Computed values

compound, symmetry, functional, result
In8TcAs7S32, I-4, r2SCAN, cell volume V (Z = 2) 2540 Å³
Au4 F1 N1, #215, PET-MAD-S 1.6 (machine-learned potential), cell volume V (Z = 1) 112.0 Å³
Ga1 Nb1 Rh2, #225, r2SCAN, cell volume V (16 atoms) 239.4 Å³; volume per atom 14.96 Å³
Au3 Pd4 Ti1, #139, r2SCAN, cell volume V 253.4 Å³; number of formula units Z 2; volume per atom 15.84 Å³
Al3 Ni1 Pt1 Rh1 Zr3, #174, r2SCAN, cell volume V (Z = 1) 152.2 Å³; volume per atom 16.91 Å³
zinc iodide, #164, r2SCAN+rVV10, cell volume V 95.49 Å³; number of formula units Z 1
Bi2 O5 Ru1, #1, r2SCAN+rVV10, cell volume V (Z = 8) 890.9 Å³; volume per atom 13.92 Å³
Cu1 Eu2 P2 Pd1, #187, MACE-MPA-0 (machine-learned potential), cell volume V 122.0 Å³; number of formula units Z 1
Ag1 Au1 In2 Sn2, #115, r2SCAN, cell volume V 148.0 Å³; number of formula units Z 1; volume per atom 24.66 Å³
I2 Rb5 Te2, #64, r2SCAN+rVV10, cell volume V 1620 Å³; number of atoms in the cell 36; volume per atom 44.99 Å³
S1 Se1 Zr1, #11, rVV10, cell volume V (6 atoms) 148.4 Å³
N5 Si1 Th2 Y1, #116, r2SCAN, cell volume V (36 atoms) 487.4 Å³
Co1 W1, #194, r2SCAN, cell volume V (Z = 6) 155.2 Å³; volume per atom 12.93 Å³
AcCm3(PO4)4, #8, r2SCAN, cell volume V (48 atoms) 644.2 Å³
Cs2CdGeS3O, P1, MACE-MPA-0 (machine-learned potential), cell volume V 237.8 Å³; number of atoms in the cell 8
Te2O5, P21, r2SCAN, cell volume V 199.5 Å³; number of atoms in the cell 14